First-principles data

CaMgBi2 (I4/mmm) by r2SCAN+rVV10 -> calculated band gap with spin-orbit coupling 0.00 eV
V5Mo4Au (P4/mmm) by DFT-r2SCAN -> calculated band gap with spin-orbit coupling 0.00 eV
PtZnBi (F-43m) by DFT-r2SCAN -> calculated band gap with spin-orbit coupling 0.00 eV
Zr<sub>6</sub>SnBi (Amm2) by DFT-r2SCAN -> calculated band gap with spin-orbit coupling 0.00 eV
ZnS0.967O0.033 (P63mc), random alloy by DFT-HSE06 -> calculated band gap with spin-orbit coupling 3.18 eV, calculated gap bowing 6.59 eV
Hf<sub>6</sub>RuIn<sub>2</sub> (P-62m) by DFT-r2SCAN -> calculated band gap with spin-orbit coupling 0.00 eV
Sr2Pt4Ga3Al (P-4m2) by DFT-r2SCAN -> calculated band gap with spin-orbit coupling 0.00 eV
Ba<sub>5</sub>PbI<sub>4</sub> (I4/m) by DFT-HSE06 -> calculated band gap with spin-orbit coupling 0.00 eV
Ag<sub>2</sub>Au<sub>3</sub>Zn<sub>6</sub> (Cmmm) by DFT-r2SCAN -> calculated band gap with spin-orbit coupling 0.00 eV
Cr<sub>3</sub>Te<sub>2</sub>S<sub>2</sub> (C2/m) by DFT-r2SCAN -> calculated band gap with spin-orbit coupling 0.00 eV
AuGeSi (Pmm2) by DFT-HSE06 -> calculated band gap with spin-orbit coupling 0.00 eV
Ag<sub>2</sub>AuBr<sub>6</sub> (P2<sub>1</sub>/c) by r2SCAN+rVV10 -> calculated band gap with spin-orbit coupling 0.00 eV
Mg2Pd4AuSb (R-3m) by DFT-HSE06 -> calculated band gap with spin-orbit coupling 0.00 eV
Sc<sub>6</sub>Rh<sub>5</sub>Ir (Cmmm) by DFT-r2SCAN -> calculated band gap with spin-orbit coupling 0.00 eV
Mg<sub>2</sub>Pt<sub>5</sub>ZnSi<sub>2</sub> (P4/mbm) by DFT-r2SCAN -> calculated band gap with spin-orbit coupling 0.00 eV
RhTe (P21/c) by DFT-HSE06 -> calculated band gap with spin-orbit coupling 0.00 eV
Cm<sub>2</sub>CCl<sub>2</sub> (P-3m1) by r2SCAN+rVV10 -> calculated band gap with spin-orbit coupling 0.00 eV
Ti2Sb (P4/nmm) by DFT-r2SCAN -> calculated band gap with spin-orbit coupling 0.00 eV
SrAu<sub>2</sub>Zn (Pnma) by DFT-r2SCAN -> calculated band gap with spin-orbit coupling 0.00 eV
W(Te<sub>0.1165</sub>Se<sub>0.8835</sub>)<sub>2</sub> (P6<sub>3</sub>/mmc), random substitutional alloy by DFT-HSE06 -> calculated band gap with spin-orbit coupling 1.42 eV, calculated least direct gap 1.86 eV, calculated gap bowing -0.06 eV
AgBiVO<sub>5</sub> (C2/c) by DFT-HSE06 -> calculated band gap with spin-orbit coupling 0.00 eV
Hf<sub>5</sub>Ge<sub>2</sub>Sb<sub>2</sub> (Cmce) by DFT-r2SCAN -> calculated band gap with spin-orbit coupling 0.00 eV
Ti<sub>4</sub>GeTe<sub>8</sub> (R3m) by r2SCAN+rVV10 -> calculated band gap with spin-orbit coupling 0.00 eV
Ba2Sr4Sb3O2 (I4/mmm) by r2SCAN+rVV10 -> calculated band gap with spin-orbit coupling 0.00 eV